We ran r²SCAN on BeS (space group Pc) and found that its unit-cell volume (80 atoms) is 1223 Å³.
When MgTaBi (space group P4/nmm) is calculated with PBEsol, the unit-cell volume (6 atoms) is 132.2 Å³.
When Mg3Au2In (space group P-3m1) is calculated with r²SCAN, the unit-cell volume is 113.5 Å³ and the number of atoms in the cell is 6.
We ran r²SCAN on RbBaNiIrO6 (space group R-3m) and found that its unit-cell volume (hexagonal axes) is 823.2 Å³ and its number of atoms in the cell is 60.